Simulation summary

DFT (r2SCAN) predicts that BaMg11Au [C2/m] has a DOS(EF) of 0.45 per eV per atom. DFT (r2SCAN) predicts that U5Mo10B24 [Pmmn] has a DOS(EF) of 0.38 per eV per atom.